* orthorhombic BaBr2 in Pnma: HSE06 hybrid DFT formation energy per atom -2.45 eV per atom; vs experiment: formation enthalpy -758 kJ/mol (298 K)
* kesterite Cu2S4SnZn, positive charge carriers (holes): r²SCAN+SOC (remark: The undoped crystal's own electrons and holes change the coefficient by 10 μV/K or more up to 10¹⁸ per cm³ at 600 K and up to 10¹⁹ at 900 K, and the second set's often at heavier doping and lower temperature too. Those values, of which some even have their sign reversed, hang on the gap, and on giving electrons and holes the same relaxation time. r2SCAN usually makes a gap too narrow. HSE06 gives these bands a gap of 1.32 eV) 600 K Seebeck coefficient when doped to 1e+18 carriers per cubic centimeter 371 μV K⁻¹, 600 K Seebeck coefficient when doped to 1e+19 carriers per cubic centimeter 490 μV K⁻¹, 600 K Seebeck coefficient when doped to 1e+20 carriers per cubic centimeter 303 μV K⁻¹, 600 K Seebeck coefficient when doped to 1e+21 carriers per cubic centimeter 135 μV K⁻¹
* Na5PS in P4/mmm: rSCAN formation energy per atom -0.76 eV per atom
* InGa3N4 in R3m, Ge substituting for In, 1 in 4: r2SCAN meta-GGA unit cell dimension a 3.258 angstrom, c lattice constant 32.02 angstrom, doped-site bond distance d_avg, averaged over the 4 nearest neighbours 1.889 angstrom, relative change in mean atomic volume -1.513 %
* Y3Ni2Si4 in C2/m: r2SCAN meta-GGA L* 73, a* value 2, b* (CIELAB color) 2, chroma (C*_ab) 3
* In3RuSc4 in P4/mmm: r2SCAN meta-GGA interband ε_2 at 3 eV 13, interband ε_2 at 5 eV 11
* Co3Li2N3Na3 in P-62m: r2SCAN meta-GGA formation energy per atom -0.22 eV per atom
* P3Ta2 in P-6m2, constrained to the Mo2P3 lattice: optPBE-vdW lowest zone-center optical phonon frequency (negative if imaginary) 109.7 cm-1
* Nb3Te4 (10-10)/NdN (100): r²SCAN+rVV10 (remark: this method failed a lab check: work of separation) interfacial work of separation 1.63 J m⁻²
* BaCaCd2Sn2P4 in R3m: HSE06 hybrid DFT calculated bandgap 0.41 eV
* PdCu2Ga3 in Pmc21: r2SCAN meta-GGA main component V_zz of the EFG tensor at Pd 3.82 ×10²¹ V/m², EFG asymmetry (Pd) 0.38, magnitude of the Pd quadrupole coupling constant 61.0 MHz, highest NQR transition frequency for Pd 17.8 MHz
* BrLi5O6 in C2/m: r2SCAN meta-GGA d_NN(Br–O) 1.78 angstrom, d_NN(Li–O) 2.01 angstrom
* CaK2MgSb2 in P-4m2, 600 K: r²SCAN+rVV10 κ_ph ∥ a 1.2 W m⁻¹ K⁻¹, κ_L,b 1.2 W m⁻¹ K⁻¹, c-axis phonon thermal conductivity k_ph 0.63 W m⁻¹ K⁻¹
* AsGaIn4Sb4 in Imm2: r2SCAN meta-GGA (remark: without LO-TO splitting) highest Γ-point phonon frequency 209 cm-1
* InSr(0 1 0) slab in Fdd2: r2SCAN meta-GGA E_vac − E_F 2.42 eV
* HfIn3N4 in Pm-3m, under biaxial strain of +1.6% in the (110) plane: rVV10 average volume per atom 13.6 Å³/atom
* CrKO4Sn in Pm, recoil-free γ-ray resonance absorption by tin-119: r2SCAN meta-GGA Sn isomer shift δ (vs. CaSnO3 or SnO2) 0.34 mm/s, Sn Mössbauer ΔE_Q -0.78 mm/s, main component V_zz of the EFG tensor at Sn 9.23 ×10²¹ V/m², EFG asymmetry (Sn) 0.30
* Se4SrTl2Zr in P2/m: r²SCAN+rVV10 electron effective mass along the b axis 0.27 m_e, electron eff. mass (3° off the (100) normal) 12 m_e, effective mass of electrons at an angle of 3° to the crystallographic c axis 31 m_e
* AsCaN4P in Cc: HSE06+BSE electron–hole binding energy of the lowest direct excitonic state 0.615 eV, lowest bright exciton energy 4.174 eV, real part of the complex refractive index at 589 nm with excitonic effects 2.195
* PbTiO4 in I41md: r²SCAN+SOC a-axis electrical conductivity per relaxation time σ/τ of the undoped material at 900 K 0.00046 ×10¹⁸ per Ω m s, undoped electrical conductivity over relaxation time along the c axis at 900 K 0.00084 ×10¹⁸ per Ω m s
* INaNiO6 in P312, 300 K: r2SCAN meta-GGA frequency at which the normalised accumulated lattice thermal conductivity reaches 50% 91 cm-1, frequency at which the normalised accumulated lattice thermal conductivity reaches 90% 191 cm-1
* Si4U2W3 in P2_1/c: r2SCAN meta-GGA electronic DOS at the Fermi energy 0.67 per eV per atom
* Nb2O6Ta(1 0 0) slab in P4_2/mnm, 9.8 Å slab: HSE06 hybrid DFT calculated minimum direct energy gap 1.420 eV
* Al6IrSi2 in P31m: v2-sregTM (remark: doubtful) N(E) within ~0.4 eV of E_F 0.263 states/eV per atom